Calculated properties

Within PBEsol+D3, potassium rubidium sulfide (KRbS) in P4_2/mmc, No. 131 is found to have a unit cell volume (Z = 2) of 203.4 Å³ and a volume per atom of 33.90 Å³.
Within MACE-MPA-0 (machine-learned potential), Ba4AsSe2 in Cmcm, No. 63 is found to have a unit cell volume of 1111 Å³, a number of atoms in the cell of 28 and a volume per atom of 39.69 Å³.
1T-HfSe2 was studied in LDA, where its unit cell volume equals 70.85 Å³ and its number of atoms in the cell equals 3.
Within LDA, InY4Se2S in I4/mmm, No. 139 is found to have a unit cell volume (Z = 2) of 368.5 Å³.
Pb2SiGe3 in P3m1, No. 156 was studied in r²SCAN, where its unit cell volume equals 170.0 Å³, its number of formula units Z equals 1 and its volume per atom equals 28.33 Å³.
silver gold fluoride (AgAu2F8) in C2, No. 5 was studied in r²SCAN, where its unit cell volume equals 656.5 Å³ and its number of atoms in the cell equals 44.
Within PBEsol, HfNiPtBe3 intermetallic in P2_13, No. 198 is found to have a unit cell volume (24 atoms) of 268.8 Å³ and a volume per atom of 11.20 Å³.
Within r²SCAN, Na5Ge3 in P63/mcm is found to have a unit cell volume of 393.8 Å³ and a number of formula units Z of 2.
Within r²SCAN, cadmium zinc telluride (CdZn4Te5) in I-4, No. 82 is found to have a unit cell volume of 595.6 Å³ and a number of atoms in the cell of 20.
Within r²SCAN, KW4N6 in P-6m2 is found to have a unit cell volume of 279.2 Å³, a number of atoms in the cell of 22 and a volume per atom of 12.69 Å³.
Cu4Ge2Te5Se in P1, No. 1 was studied in r²SCAN, where its unit cell volume equals 310.5 Å³ and its number of formula units Z equals 1.
Within revTPSS, lanthanum silicide (LaSi) in I4_1/amd, No. 141 is found to have a unit cell volume of 402.4 Å³, a number of atoms in the cell of 16 and a volume per atom of 25.15 Å³.